Computed values

GGA-PBEsol run on Ca₄HfO₈Pt in P2/m, no. 10, -3% (010) biaxial strain finished: volume = 12.1 Å³/atom
PBEsol with spin–orbit coupling run on AgHf in P4/nmm, no. 129 finished: plasma energy (a) = 4.7 eV, plasma energy (c) = 4.0 eV
r²SCAN run on Au₂InZn in P2₁/m, no. 11 finished: elastic constant (C11) = 144 GPa, elastic constant (C12) = 86.3 GPa, elastic constant (C13) = 76.1 GPa, elastic constant (C22) = 101 GPa, elastic constant (C23) = 82.6 GPa, elastic constant (C33) = 96.1 GPa
r²SCAN run on BaSr2(PO4)2 in R-3m finished: electrons per atom (filled shells, Ba 5p) = 5.9, band centre from the valence band top (filled shells, Ba 5p) = -9.70 eV, electrons per atom (filled shells, P 3p) = 1.0, band centre from the valence band top (filled shells, P 3p) = -4.62 eV, electrons per atom (filled shells, O 2p) = 5.2, band centre from the valence band top (filled shells, O 2p) = -2.29 eV
r²SCAN run on MgNi₂O₄ in I4₁/amd, no. 141, (110)-oriented surface, terminated by 2 O over 2 Ni and, on the other side, terminated by Mg over 2 O finished: mean surface energy = 1.24 J/m², mean tensile surface stress averaged over directions = 3.0 N/m
HSE run on Mg₄N₄V in P1̄, no. 2 finished: calculated least direct gap = 0.47 eV
r²SCAN run on Sc2MgN in Cmcm finished: magnetisation = 0.081 T, spin polarisation at Fermi level = 16 %
r²SCAN run on Ti2CuGa in P4/mmm finished: field gradient Vzz (Ti) = -2.21 ×10²¹ V/m², field gradient's asymmetry (Ti) = 0.52, quadrupole coupling size (Ti) = 13.2 MHz, highest NQR line (Ti) = 2.75 MHz, field gradient Vzz (Cu) = -4.09 ×10²¹ V/m², field gradient's asymmetry (Cu) = 0.00